{"compound": "Zr2TaIn", "space_group": "P4/mmm, tetragonal", "method": "PBEsol", "lattice constant a [Å]": 3.509, "lattice constant c [Å]": 6.690, "density [g/cm³]": 9.637, "mean distance to the nearest neighbour [Å]": 2.966}
{"compound": "TbMn2Si2", "space_group": "I4/mmm, tetragonal", "method": "r2SCAN", "formation energy [eV/atom]": -0.6}
{"compound": "LaScZn2", "space_group": "P4/mmm", "method": "PET-OMat-S (machine-learned potential)", "lowest optical phonon at the zone centre (negative if imaginary) [cm⁻¹]": 85.32}
{"compound": "LiPdF6", "space_group": "R-3", "method": "r2SCAN", "field gradient Vzz (Li) [×10²¹ V/m²]": -0.02, "field gradient Vzz (F) [×10²¹ V/m²]": 21.6, "field gradient's asymmetry (F)": 0.13}
{"compound": "Cs2ZrTe3O12", "space_group": "R-3m", "method": "r2SCAN", "electrons per atom (filled shells, Te 5p)": 1.2, "band centre from the valence band top (filled shells, Te 5p) [eV]": -5.55, "electrons per atom (filled shells, O 2p)": 5.0, "band centre from the valence band top (filled shells, O 2p) [eV]": -2.17}
{"compound": "ZnSeO4·H2O", "space_group": "C2/c, monoclinic", "method": "HSE06", "theoretical least direct gap [eV]": 5.10, "theoretical band gap with spin-orbit coupling [eV]": 5.10}
{"compound": "Sr2RhPt", "space_group": "Amm2, orthorhombic", "method": "r2SCAN", "absorption of a small sphere in water (400 to 700 nm) [μm²/μm³]": 15, "absorption of a small sphere in water (700 to 1350 nm) [μm²/μm³]": 7.6}
{"compound": "Rb2Hg2CrBr4", "space_group": "I4/mmm, tetragonal", "method": "r2SCAN+rVV10 shifted to the HSE06 gap", "theoretical onset above band gap [eV]": 0.16, "onset of direct absorption at 10 per μm [eV]": 2.14, "efficiency of an ideal solar cell 0.5 μm thick by direct absorption [%]": 18.7}